Calculations on AlBaF2GaO3 (space group P-62c, hexagonal) with SevenNet-l3i5 (machine-learned potential) yield a lowest optical phonon at the zone centre (negative if imaginary) of -37.27 cm⁻¹. Calculations on Br6K2NaSc (space group Fm-3m, cubic) with r2SCAN+rVV10 yield a density of 3.27 g/cm³, an energy above competing phases of 45 meV/atom and a cohesive energy of 3.52 eV/atom. Calculations on ordered Ge0.25Si0.75 (space group P3m1, trigonal) (+1.6% (0001) biaxial strain) with PBEsol (remark: doubtful) yield a lattice thermal conductivity along the c axis at 300 K of 37.34 W/(m K). Measurements on Ge0.25Si0.75 (alloy, amorphous) find a thermal conductivity of 0.76 W/(m K) (film, differential 3-omega). Calculations on AlKSe2 (space group I4/mcm, tetragonal) with GW (G₀W₀@r2SCAN) yield a calculated band gap of 4.79 eV. With PBEsol, we obtain for chalcopyrite Ga0.5Al0.5P an elastic constant C13 of 63.39 GPa, an elastic constant C33 of 131.0 GPa, an elastic constant C44 of 63.21 GPa, a Poisson's ratio (Hill average) of 0.260, a Vickers hardness (empirical estimate) of 7.415 GPa and a longitudinal speed of sound in a polycrystal of 6.830 km/s. Calculations on RuNbN2 (space group P-3m1) with PBEsol yield a lowest optical phonon at the zone centre (negative if imaginary) of -191.7 cm⁻¹. Calculations on As2BaCu2Na2 (space group Pm, monoclinic) with r2SCAN yield a magnetic moment of 0.00 μB per atom. With r2SCAN+D4, we obtain for La2MoO6 (space group I-42m, tetragonal) a density of 5.27 g/cm³ and an energy above competing phases of 91 meV/atom. With r2SCAN, we obtain for GeHfOs (space group Pnma, orthorhombic) a volume of 16.5 Å³ per atom. Calculations on BaGa2H2 (space group P-3m1) with MACE-MPA-0 (machine-learned potential) (remark: without LO-TO splitting) yield a highest zone-center phonon of 1334 cm⁻¹. Calculations on AsCdIn4Rb2 (space group P4mm, tetragonal) with r2SCAN yield a magnetic moment of 0.00 μB per atom. Calculations on NaTl-type InNa with PBEsol yield a lowest optical phonon at the zone centre (negative if imaginary) of 98.62 cm⁻¹ and an electrons' mean free path at 300 K of 11.90 nm.